First-principles data

Compound, Symmetry, Functional, Result
trigonal scandium aluminum gallium arsenide (ScAl2Ga3As6), P31m, PET-MAD-S 1.6 (machine-learned potential), unit cell volume (Z = 1) 286.8 Å³
monoclinic Lu4N2Se3, C2/m, r2SCAN+rVV10, unit cell volume (Z = 2) 379.3 Å³
LaAgTi2O6, R32, r2SCAN, "unit cell volume (hexagonal axes, Z = 3) 351.3 Å³; volume per atom 11.71 Å³"
orthorhombic FeCoPdRh intermetallic, Pmmm, PET-OMat-S (machine-learned potential), unit cell volume 53.15 Å³; number of formula units Z 1